With r2SCAN+rVV10, we obtain for C5H9NO3 in P21/c a H–O nearest-neighbor distance of 0.99 Å, a H–N nearest-neighbor distance of 1.02 Å, a C–H nearest-neighbor distance of 1.09 Å, a C–O nearest-neighbor distance of 1.23 Å and a C–N nearest-neighbor distance of 1.34 Å.
Calculations on Nb3IBr7 in P3m1 with r2SCAN+rVV10 yield a Nb–Br nearest-neighbor distance of 2.58 Å and a Nb–I nearest-neighbor distance of 2.73 Å.
Calculations on Zn2LiRb3F8 in P-3m1 with DFT (r2SCAN) yield a Zn–F nearest-neighbor distance of 1.85 Å, a Li–F nearest-neighbor distance of 2.10 Å and a Rb–F nearest-neighbor distance of 2.64 Å.
With r2SCAN+rVV10, we obtain for Ra3InS4Cl in I4/mcm an In–S nearest-neighbor distance of 2.45 Å, a Ra–S nearest-neighbor distance of 3.11 Å and a Ra–Cl nearest-neighbor distance of 3.24 Å.